Computed values

## GaAlP2 (space group P3m1, trigonal)
GFN1-xTB (tight binding) results
conventional cell volume: 175.6 Å³
number of formula units Z: 2

## PdPtAgZn (space group I4/mmm)
r2SCAN results
conventional cell volume (16 atoms): 241.2 Å³

## W2SnSe3S2Te (space group Cm, monoclinic)
optB88-vdW results
conventional cell volume: 438.0 Å³
number of atoms in the cell: 18

## Ni3Zn2Al (space group P4/mmm, tetragonal)
PBE results
conventional cell volume: 72.75 Å³
number of formula units Z: 1